DFT results

At the DD-RSH-CAM level, ZnSO4·H2O (space group C2/c) shows a computed band gap by DD-RSH-CAM of 9.53 eV.